Computed values

Mg2Pt5Sn (space group Pbam) was studied in DFT-HSE06, where its calculated energy gap equals 0.0 eV.
Within r2SCAN+rVV10, Cd2PCl2 (space group C2/m) is found to have a calculated energy gap of 2.3 eV.
Within DFT-HSE06, BeKCsH<sub>4</sub> (space group Cmcm) is found to have a calculated energy gap of 5.0 eV.
Within HSEsol, Sn<sub>4</sub>Co(1 1 0) surface (space group Ccce) (film 10.9 angstroms in thickness) is found to have a calculated energy gap of 0.0 eV.
V4C2SnGe (space group P-3m1) (2 + 2 superlattice) was studied in DFT-r2SCAN, where its calculated energy gap equals 0.0 eV.
SnBi<sub>2</sub>Se<sub>4</sub> (space group R-3m) was studied in HSE06+D3, where its calculated energy gap equals 0.5 eV.
Pd<sub>4</sub>Ag<sub>3</sub>YO<sub>12</sub> (space group Im-3) was studied in DFT-HSE06, where its calculated energy gap equals 0.0 eV.
SrWO<sub>4</sub> (strontium tungsten oxide) (space group Cmc2<sub>1</sub>) was studied in DFT-r2SCAN, where its calculated energy gap equals 2.8 eV.
Pb<sub>2</sub>Zr<sub>3</sub>HfC<sub>2</sub> (space group P3m1) was studied in DFT-HSE06, where its calculated energy gap equals 0.0 eV.
NiPtMoTi (space group Pmmm) was studied in DFT-r2SCAN, where its calculated energy gap equals 0.0 eV.
Sn<sub>2</sub>Ni<sub>4</sub>Ca(1 0 1) surface (space group I4/mcm) (film 13.6 angstroms in thickness) was studied in r2SCAN+rVV10+SOC, where its calculated energy gap equals 0.0 eV.
NbIr3Zn2 (space group P-3m1) was studied in DFT-r2SCAN, where its calculated energy gap equals 0.0 eV.